DFT results

r²SCAN+U predicts that the Zn2Mo3O8 (10-10) surface (P6_3mc) (top layer a half layer of O, then O) has an outward shift δz of outer O atoms with respect to mid-slab of 0.19 Å.

DFT (PBEsol) predicts that SrCaO2 (P4/mmm) has a lowest zone-center optical phonon frequency (negative if imaginary) of 139.6 cm-1.

r2SCAN meta-GGA gives NaNp2F7 (C2/m) a Np–F nearest-neighbor distance of 2.24 Å and a Na–F nearest-neighbor distance of 2.49 Å.

r²SCAN+U predicts that AcMo(BO3)2 (R-3) has a mean net atomic charge of Ac from Bader analysis of 2.41 e, a mean net atomic charge of Mo from Bader analysis of 2.06 e, a mean net atomic charge of B from Bader analysis of 2.41 e and a mean net atomic charge of O from Bader analysis of -1.55 e.

r2SCAN meta-GGA predicts that La8PtZn2 (C2/m) has a width of the hyperbolic region of 0.00 eV and an avg. Im ε_inter for λ from 800 to 2500 nm of 54.

r²SCAN+rVV10 gives Hf(10-10)/IrGe(001) an interfacial work of separation of 4.23 J m⁻², a closest atomic contact across the interface of 2.51 Å and a Φ(Hf) − Φ(IrGe) of -0.783 eV.

r2SCAN meta-GGA gives Ti19Se20 (P1) an enthalpy of formation of -1.28 eV atom⁻¹.

HSE06 hybrid DFT predicts that Sn3Ge2Si7 (Cm) has an enthalpy of formation of 0.12 eV atom⁻¹.

DFT (PBEsol) predicts that CrPt4Zn (P4/mmm) (remark: not the ground state) has a C13 of 192.6 GPa, a C33 of 351.8 GPa, a C44 of 108.2 GPa, a maximum site-projected spin moment of 0.354 μB, a Hill-averaged Poisson ratio of 0.318 and a vL (polycrystal) of 4.741 km/s.

HSE06 hybrid DFT gives Ni6Ga8Al (R-3) a D(E) averaged from about 0.4 eV below to about 0.4 eV above EF of 0.222 states/eV per atom.

r2SCAN meta-GGA predicts that the RbTeO3 (311) surface (Fm-3m) has a specific surface energy of 0.18 J m⁻².

r²SCAN + SOC predicts that electrons in Zn3WN4 (I-42m) has a Seebeck coefficient at 300 K and a carrier concentration of 1e+18 cm⁻³ of -553 uV/K, a Seebeck coefficient at 300 K and a carrier concentration of 1e+19 cm⁻³ of -357 uV/K, a Seebeck coefficient at 300 K and a carrier concentration of 1e+20 cm⁻³ of -177 uV/K and a Seebeck coefficient at 300 K and a carrier concentration of 1e+21 cm⁻³ of -52 uV/K.

r2SCAN meta-GGA gives Ta4Sb (I4/m) a N_5d(EF) of Ta in states/(eV·Ta atom) of 0.72, a N_5s(EF) of Sb in states/(eV·Sb atom) of 0.030 and a N_5p(EF) of Sb in states/(eV·Sb atom) of 0.058.

r2SCAN meta-GGA predicts that LaY4S5 (Immm) has a mean La Bader volume of 21.6 Å^3, a mean Y Bader volume of 15.6 Å^3 and a mean S Bader volume of 27.2 Å^3.

r2SCAN meta-GGA gives Y3Ni8Ir (R-3m) an Y 4d orbital occupancy per atom of 2.3, an Y 4d-band center vs. EF (occupied states) of -2.79 eV, a Ni 3d orbital occupancy per atom of 8.8, a Ni 3d-band center vs. EF (occupied states) of -1.95 eV, an Ir 5d orbital occupancy per atom of 8.1 and an Ir 5d-band center vs. EF (occupied states) of -3.02 eV.

r²SCAN+rVV10 gives RbNaCa2Cl6 (R3) a mean net atomic charge of Rb from Bader analysis of 0.87 e, a mean net atomic charge of Na from Bader analysis of 0.90 e, a mean net atomic charge of Ca from Bader analysis of 1.60 e and a mean net atomic charge of Cl from Bader analysis of -0.83 e.